DFT results

chalcopyrite BeGeN2, Be vacancy (V(Be)), assuming phase equilibrium with the bulk decomposition products by r2SCAN with HSE06 band edges => defect formation energy with EF halfway between the VBM and CBM 4.79 eV
wurtzite-stannite Cu2HgGeS4 (Pmn21), Al on Ge's site, in the growth that favours it most by r2SCAN with HSE06 band edges => defect formation energy with EF halfway between the VBM and CBM 0.43 eV
perovskite SrHfS3 (Pnma), Li on Sr's site, in the growth that favours it most by r2SCAN with HSE06 band edges (remark: further charges may be stable) => defect formation energy with EF halfway between the VBM and CBM 0.98 eV
Cd4TeSe3 (Pmm2), Li on Cd's site, site 1b at 0 0.5 0.04, in the growth that favours it most by r2SCAN+rVV10 with HSE06 band edges => defect formation energy with EF halfway between the VBM and CBM 0.43 eV